Within r2SCAN, the FeCoAs(0001) surface (P-62m) (outermost layer Fe$_{3}$As, subsurface Co$_{3}$As$_{2}$) is found to have a vacuum work function of 4.36 eV. Within r2SCAN, Sc$_{3}$CoPb$_{3}$Ge$_{2}$ (P-62m) is found to have a net spin moment of 0.14 μB per atom. Within r2SCAN, Ca2MgPt2Ge3 (Cm) is found to have an optical dielectric constant (real part, 633 nm) of 0.46 and an absorptive part ε$_{2}$ of the complex permittivity for 633 nm light of 16. a Sr(10-11) contact on NaCl(100) was studied in r²SCAN+rVV10 with HSE06 band edges (remark: this method failed a lab check: a barrier's change between two metals on one substrate), where its Schottky barrier to the conduction band equals 0.662 eV and its Schottky barrier to the valence band equals 6.02 eV. BiAuHfTe4 (Cm) was studied in r²SCAN+rVV10, where its atomic volume equals 31.7 Å³ per atom. Within HSE06, VCo$_{5}$ (Cmmm) is found to have a theoretical E$_{g}$ of 0.00 eV. Within r²SCAN+rVV10, amorphous As46Se54 (remark: a learned potential made the glass) is found to have an isochoric specific heat capacity from harmonic phonons at 500 K of 0.317 J g⁻¹ K⁻¹ and an isochoric specific heat capacity from harmonic phonons at 600 K of 0.319 J g⁻¹ K⁻¹. Within r2SCAN, the Ce$_{3}$AlVS$_{7}$(10-10) surface (P6$_{3}$) (outermost layer S, subsurface S and Ce) is found to have an E$_{SS}$ − E$_{V}$ (filled surface states) of 0.24 eV, an unoccupied surface-state depth (E$_{c}$ − E$_{ss}$) of 0.36 eV and an average surface stress (f$_{xx}$ + f$_{yy}$)/2 (positive in tension) of 1.1 N/m.